Simulation summary

Crystal & Symmetry & Method & Net magnetic moment [μB/formula unit] \\
\hline
calcium titanium oxide & R-3c & hybrid DFT (HSE06) & 0.00 \\
Pa3LiCs3Se8 & R-3m & r2SCAN+rVV10 & 3.0 \\
AuPd6Fe & I4_1/amd & DFT (r2SCAN) & 5.09 \\
AlTcW2Si5 & Fmm2 & DFT (r2SCAN) & 0.00 \\